Within r²SCAN, ReMn6Ir6 in I4/mmm is found to have a total spin moment of 0.00 μB/formula unit. Within r²SCAN+rVV10, Ga2Mn2Se5 in P-3m1 (remark: not the ground state) is found to have a magnetic moment of 9.98 μB per formula unit. Within r²SCAN, GdNbO4 in I41/a (remark: other calculations of this phase find no net moment) is found to have a net magnetic moment of 7.00 μB per formula unit. Within r²SCAN+rVV10, CrO6U in C2/m is found to have a magnetic moment per formula unit of 0.00 μB. layered α-AlLiO2 was studied in HSE06+D3, where its net moment per formula unit equals 0.00 μB. Co4PdPt in Cm was studied in HSE06 (remark: another spin order may be lower), where its total magnetic moment per formula unit equals 8.46 μB. AlFe3Si2 in P4/mmm was studied in PBEsol, where its net moment equals 0.00 μB per formula unit. Within PBEsol+U, ilmenite NiO3Ti (remark: not the ground state) is found to have a net moment per formula unit of 2.0 μB. Within r²SCAN, Rb2DyP5O15 in Cc (remark: 4f moments left out) is found to have a magnetic moment per formula unit of 0.00 μB. Within r²SCAN+U, F6HgMn in R-3 is found to have a total magnetic moment of 3.00 μB per formula unit. Al2CuPdZr2 in C2/m was studied in r²SCAN (remark: doubtful; another spin order may be lower), where its total magnetic moment equals 2.06 μB/formula unit. BaLaO2 in C2/m was studied in r²SCAN, where its magnetic moment equals 0.13 μB per formula unit. Within LDA, BiCe2O6Ru in P4/mmm (remark: doubtful; another spin order may be lower) is found to have a magnetic moment of 1.33 μB per formula unit. Within r²SCAN, Mg11PtSr in C2/m is found to have a net moment per formula unit of 0.00 μB. Bi13In13Rh in R3 was studied in r²SCAN+rVV10, where its total spin moment per formula unit equals 0.00 μB. BiClHgO2 in P4/nmm was studied in optB86b-vdW, where its net moment per formula unit equals 0.00 μB.